1. V4FeRu3 intermetallic (space group Pmmm, orthorhombic): r²SCAN log moment slope with log volume 4.30, hydrostatic bulk modulus 227 GPa
2. Cr2O(PO4)2 (space group Pnma): r2SCAN+U log moment slope with log volume 0.57, hydrostatic bulk modulus 82.1 GPa
3. FeSn2 (space group C2/m): r²SCAN log moment slope with log volume 0.63, hydrostatic bulk modulus 54.3 GPa
4. Fe4Pd4Pt intermetallic (space group I4/mmm, tetragonal): r²SCAN log moment slope with log volume 0.38, hydrostatic bulk modulus 183 GPa
5. CaLa3Ga2 intermetallic (space group Pmc21, orthorhombic): r²SCAN log moment slope with log volume 8.18, hydrostatic bulk modulus 37.6 GPa
6. bismuth magnesium iridium oxide Bi2MgIrO6 (space group P21/c, monoclinic): r²SCAN log moment slope with log volume 0.06, hydrostatic bulk modulus 106 GPa
7. strontium hafnium niobium oxide Sr2HfNbO6 (space group P4/mmm, tetragonal): r²SCAN log moment slope with log volume 1.00, hydrostatic bulk modulus 180 GPa
8. molybdenum manganese gallium nitride Mo2MnGaN (space group P4/mmm, tetragonal): r²SCAN log moment slope with log volume 2.04, hydrostatic bulk modulus 206 GPa
9. palladium fluoride PdF3 (space group P321, trigonal): r²SCAN log moment slope with log volume -1.70, hydrostatic bulk modulus 16.0 GPa
10. CuPtAsO6 (space group P-31c): r²SCAN log moment slope with log volume 0.05, hydrostatic bulk modulus 153 GPa
11. nickel indium oxide NiInO3 (space group Pnma, orthorhombic): r2SCAN+U log moment slope with log volume 1.28, hydrostatic bulk modulus 183 GPa
12. Fe8Co2Ga intermetallic (space group C2/m, monoclinic): r²SCAN log moment slope with log volume 0.55, hydrostatic bulk modulus 172 GPa
13. CoIr3Ga4 intermetallic (space group I4/mmm, tetragonal): r²SCAN log moment slope with log volume 1.37, hydrostatic bulk modulus 219 GPa
14. Sc3Fe2Ge4 (space group P-1): r²SCAN log moment slope with log volume 0.95, hydrostatic bulk modulus 97.9 GPa
15. calcium manganese phosphide Ca3MnP3 (space group Imm2, orthorhombic): r²SCAN log moment slope with log volume 0.28, hydrostatic bulk modulus 57.7 GPa
16. CeTiO3Br (space group C2/m): r2SCAN+U log moment slope with log volume 0.03, hydrostatic bulk modulus 61.6 GPa